Computed values

When trigonal Bi6 Ga5 In1 (P3m1, trigonal) is calculated with DFT-PBEsol, the E$_f$ is 0.06 eV atom⁻¹.
We ran DFT-r2SCAN on orthorhombic Ge1 Rh2 Sr2 (Fdd2, orthorhombic) and found that its E$_f$ is -0.59 eV atom⁻¹.
We ran SevenNet-l3i5 (machine-learned potential) on cubic F6 Nb1 Ti1 (Fm$\bar{3}$m, cubic) and found that its E$_f$ is -3.03 eV atom⁻¹.
When triclinic Hg2 Mg1 S6 Zn3 (P1, triclinic) is calculated with MACE-MPA-0 (machine-learned potential), the E$_f$ is -0.68 eV atom⁻¹.
We ran r²SCAN+U on monoclinic As1 Ca2 Na1 Ni2 O12 V2 (P2$_1$/c, monoclinic) and found that its E$_f$ is -2.31 eV atom⁻¹.
When Na3LiH4Se4 (P2) is calculated with DFT-PBEsol, the E$_f$ is -0.58 eV atom⁻¹.
When SrAu2Zn (Pnma) is calculated with DFT-r2SCAN, the E$_f$ is -0.62 eV atom⁻¹.
We ran DFT-r2SCAN on rhombohedral F3 In1 (R$\bar{3}$c, rhombohedral) and found that its E$_f$ is -2.80 eV atom⁻¹. Experiment gives it a formation enthalpy of -1189.9 kJ/mol (298 K).
We ran r²SCAN+rVV10 on monoclinic C$_{16}$H$_{10}$Cl$_2$N$_2$O$_4$ (P2$_1$/c, monoclinic) and found that its E$_f$ is -0.21 eV atom⁻¹.
We ran DFT-r2SCAN on monoclinic C3 Ce2 Mo2 (C2/m, monoclinic) and found that its E$_f$ is -0.36 eV atom⁻¹.
We ran DFT-PBEsol on trigonal ordered Mg$_{0.5}$Cd$_{0.25}$Zn$_{0.25}$S (P3m1, trigonal) and found that its E$_f$ is -1.06 eV atom⁻¹.
When rhombohedral C1 S3 Sc8 Se4 (R$\bar{3}$m, rhombohedral) is calculated with DFT-r2SCAN, the E$_f$ is -1.85 eV atom⁻¹.
We ran DFT-r2SCAN on SrRuH8 (I41/acd) and found that its E$_f$ is -0.29 eV atom⁻¹.
We ran DFT-PBEsol on InMoO4F (C2/m) and found that its E$_f$ is -2.01 eV atom⁻¹.
We ran DFT-r2SCAN on hexagonal Ag1 Sn1 Tb1 (P6$_3$mc, hexagonal) and found that its E$_f$ is -0.68 eV atom⁻¹.
When monoclinic La1 O6 Pa1 Sr2 (P2$_1$/c, monoclinic) is calculated with DFT-r2SCAN, the E$_f$ is -3.58 eV atom⁻¹.